Calculated properties

trigonal PaZrMoO6 (space group No. 163) / r2SCAN+U / EFG tensor eigenvalue Vzz for Zr 9.20 ×10²¹ V/m² / EFG asymmetry parameter η at the Zr site 0.00 / absolute value of the nuclear quadrupole coupling constant of zirconium 39.2 MHz / highest nuclear quadrupole resonance frequency of zirconium 11.7 MHz / EFG tensor eigenvalue Vzz for Mo 1.93 ×10²¹ V/m² / EFG asymmetry parameter η at the Mo site 0.00
Mg3(BO3)F3 (space group P63/m), O vacancy, in the growth that favours it most / r2SCAN with HSE06 band edges (remark: further charges may be stable) / formation energy in the +2 charge state with the Fermi level at the valence band maximum -4.86 eV / formation energy in the +1 charge state with the Fermi level at the valence band maximum -1.47 eV / formation energy in the 0 charge state with the Fermi level at the valence band maximum 2.48 eV / formation energy in the -1 charge state with the Fermi level at the valence band maximum 9.42 eV / formation energy in the -2 charge state with the Fermi level at the valence band maximum 16.44 eV
tetragonal HgBeSe2 (space group No. 122), Se antisite on the Hg site / r2SCAN with HSE06 band edges (remark: further charges may be stable) / ZPL position for electron capture by a center of charge +1 1.39 eV / relaxation energy E_rel (electron capture, initial charge +1) 0.47 eV / average vibrational quantum for electron capture by a centre of charge +1 27 meV / lower bound on the HR factor for electron capture at charge +1 17.1 / classical NMP barrier (e⁻ capture, initial charge state +1) 0.45 eV / vertical emission energy for radiative electron capture by the +1 state 0.92 eV
orthorhombic Zr3NiIr2Zn2Ga (space group No. 38) / DFT-r2SCAN / reflectivity (450 nm) 55 % / reflectivity (550 nm) 55 % / reflectivity (633 nm) 53 % / reflectivity (650 nm) 52 %
orthorhombic Sr3Ca4Ag4 (space group No. 71) / DFT-r2SCAN / L* 87 / CIELAB red-green coordinate a* 1 / b* coordinate in CIELAB colour space 9 / CIELAB chroma C* 9
pyrochlore Tb2Sn2O7, at 300 K / DFT-r2SCAN / phonon thermal conductivity (κph) 3.7 W/m·K / phonon thermal conductivity of the isotopically pure crystal 3.7 W/m·K / lattice thermal conductivity of a polycrystal with 100 nm grains 2.4 W/m·K / phonon thermal diffusivity 1.5 mm²/s / isochoric heat capacity Cv 2.51 MJ/(m³ K) / Cv-weighted anharmonic phonon linewidth as % of frequency 3.5
rhombohedral SrIn2SnO6 (space group No. 146), on the lattice of CaIn2SnO6 / DFT-PBEsol / calculated minimum direct band gap 1.812 eV
eta-Ti3Cu3O, In dopant on a Cu site (12-fold site), 1 in 12 / DFT-HSE06 (remark: doubtful: the average over energy may be far from the value at the Fermi level itself, and can even change the other way) / DOS within ~0.4 eV of EF 0.583 states/eV per atom
ZrNb2Co (space group P21/m) / DFT-r2SCAN / imaginary part of the interband dielectric function at 3 eV 20 / imaginary part of the interband dielectric function at 5 eV 11
trigonal BaCaZn2Ge2 (space group No. 164) / DFT-r2SCAN / average Bader volume of Ba 28.5 Å3 / average Bader volume of Ca 14.4 Å3 / average Bader volume of Zn 20.4 Å3 / average Bader volume of Ge 31.3 Å3
Cu3NbSe2S2 (space group Cmm2), Nb on Cu's site, site 2a at 0 0 0, in the growth that favours it most / r2SCAN with HSE06 band edges / defect formation energy with EF halfway between the VBM and CBM 3.26 eV
monoclinic Mg2Te3O8 (space group No. 15) / DFT-r2SCAN / EFG tensor eigenvalue Vzz for Mg -0.64 ×10²¹ V/m² / EFG asymmetry parameter η at the Mg site 0.17 / absolute value of the nuclear quadrupole coupling constant of magnesium 3.09 MHz / highest nuclear quadrupole resonance frequency of magnesium 0.922 MHz